DFT (r2SCAN) run on Cs2F6NaRh (Fm-3m) finished: conventional cell volume = 664.7 Å³, number of formula units Z = 4, volume per atom = 16.62 Å³
MACE-MPA-0 (machine-learned potential) run on O8P2SnZn (C2/m) finished: conventional cell volume = 300.9 Å³, number of atoms in the cell = 24
r²SCAN+rVV10 run on Ag2BaBi2Li2 (R-3m) finished: conventional cell volume (hexagonal axes) = 531.9 Å³, number of formula units Z = 3, volume per atom = 25.33 Å³
PET-OMat-S (machine-learned potential) run on Si5C4Ge (Imm2) finished: conventional cell volume = 241.5 Å³, number of atoms in the cell = 20, volume per atom = 12.07 Å³
hybrid DFT (HSE06) run on Sr2SeTe (P4/nmm) finished: conventional cell volume = 319.0 Å³, number of atoms in the cell = 8
r²SCAN+rVV10 run on F7NbOTe (Cm) finished: conventional cell volume (20 atoms) = 310.0 Å³
DFT-PBEsol run on Ge2MoZr2 (P4/mbm) finished: conventional cell volume = 174.2 Å³, number of atoms in the cell = 10
MACE-MPA-0 (machine-learned potential) run on wurtzite InN (P63mc) finished: conventional cell volume = 64.68 Å³, number of atoms in the cell = 4